Simulation summary

| formula | space group | case | method | remark | result |
|---|---|---|---|---|---|
| Ag1 La4 Ni3 | Pmm2, #25 | - | DFT-r2SCAN | - | σ_abs/V for a small spherical nanoparticle in water at λ = 400–700 nm 17 μm²/μm³; σ_abs/V for a small spherical nanoparticle in water at λ = 700–1350 nm 6.0 μm²/μm³ |
| C3H2F6O4S2 | P2_1, #4 | P = 2 GPa | sX-LDA | - | computed smallest direct gap 7.019 eV |
| C15H11FN2O3S | P-1, #2 | - | r2SCAN+rVV10 | - | avg. Bader vol. (C) 10.1 Å3; avg. Bader vol. (H) 5.8 Å3; avg. Bader vol. (O) 16.9 Å3; avg. Bader vol. (N) 16.0 Å3; avg. Bader vol. (S) 5.5 Å3; avg. Bader vol. (F) 15.4 Å3 |
| Ag2 In1 La1 | P6_3/mmc, #194 | - | DFT-r2SCAN | - | ε2^inter(3 eV) 10; ε2^inter(5 eV) 7.6 |
| Ca4 Sn4 Sr3 | Immm, #71 | - | r2SCAN shifted to the HSE06 gap | - | computed E_onset − Eg 0.23 eV; direct absorption onset at α = 10 μm⁻¹ 1.29 eV; direct contribution to the absorption coefficient at 589 nm 55 per μm; ideal solar cell efficiency for a 0.5 μm thick absorber with direct absorption only 4.5 % |
| Ag1 F6 K1 Mg2 | P4/mmm, #123 | - | DFT-r2SCAN | - | ρ_calc 4.19 g cm⁻³; formation energy ΔEcp relative to the most competing phases 9 meV per atom; atomization energy per atom 4.41 eV atom⁻¹ |
| amorphous Si72Ca28 oxynitride with 17% N | - | - | r2SCAN+rVV10 | a learned potential made the glass | density d 2.65 g cm⁻³ |
| B2 N5 Nb13 | P3, #143 | - | DFT-r2SCAN | - | ρ_calc 8.02 g cm⁻³; formation energy ΔEcp relative to the most competing phases 65 meV per atom; atomization energy per atom 6.90 eV atom⁻¹; density of states at the Fermi level 0.44 per eV per atom |